DFT results

Calculations on TiV<sub>2</sub>Mn<sub>3</sub> (P4/mmm) (on the lattice of TiNb2Mn3) with PET-OMat-S (machine-learned potential) yield a frequency of the lowest Γ-point optical mode (negative values denote imaginary frequencies) of 94.21 cm^-1. Calculations on In2AlBAs4 (Amm2) (at 4 GPa) with LDA yield a frequency of the lowest Γ-point optical mode (negative values denote imaginary frequencies) of 36.53 cm^-1. Calculations on TaTi<sub>3</sub>C<sub>2</sub> (Pm) with PET-OMat-S (machine-learned potential) yield a frequency of the lowest Γ-point optical mode (negative values denote imaginary frequencies) of 155.2 cm^-1. Calculations on PbO (I4/m) with LDA yield a frequency of the lowest Γ-point optical mode (negative values denote imaginary frequencies) of 14.96 cm^-1. Calculations on Ge<sub>3</sub>C (R-3m) (+2.4% biaxial strain in the (0001) plane) with r²SCAN yield a frequency of the lowest Γ-point optical mode (negative values denote imaginary frequencies) of 57.68 cm^-1. Calculations on MgHgZn2S4 (R3m) with MACE-MPA-0 (machine-learned potential) yield a frequency of the lowest Γ-point optical mode (negative values denote imaginary frequencies) of 35.61 cm^-1. Calculations on Sc2SiO5 (Cmc21) with MACE-MPA-0 (machine-learned potential) yield a frequency of the lowest Γ-point optical mode (negative values denote imaginary frequencies) of 96.80 cm^-1. Calculations on Au<sub>2</sub>AlGaS<sub>4</sub> (I-4) with PET-OMAD-S (machine-learned potential) yield a frequency of the lowest Γ-point optical mode (negative values denote imaginary frequencies) of -38.96 cm^-1.